First-principles data

trigonal MgCu₈Sn₃ in P3m1, No. 156 was studied in r²SCAN, where its volume of the conventional unit cell equals 178.1 Å³ and its number of atoms in the cell equals 12. orthorhombic MnFe₂IrO₆ in Ibca, No. 73 was studied in r2SCAN+U, where its unit cell volume (Z = 8) equals 858.4 Å³. Within r2SCAN+rVV10, cubic ReTeSe in F4̄3m, No. 216 is found to have a cell volume of 1073 Å³ and a number of atoms in the cell of 48. tetragonal CsLiZnSe₂ in I4̄m2, No. 119 was studied in r²SCAN, where its cell volume V (10 atoms) equals 260.0 Å³ and its volume per atom equals 26.00 Å³. ZrSe2 in Pnma was studied in HSE, where its cell volume equals 248.9 Å³ and its number of formula units Z equals 4. Within GGA-PBEsol, ZrSiTe in P4/nmm is found to have a volume of the conventional unit cell of 124.8 Å³ and a number of formula units Z of 2. Ni2Ge in P-3m1 was studied in r²SCAN, where its unit cell volume equals 35.34 Å³ and its number of atoms in the cell equals 3. Within MACE-MPA-0 (machine-learned potential), orthorhombic TaNb₃Sb₄ in Pmm2, No. 25 is found to have a unit cell volume (8 atoms) of 172.1 Å³.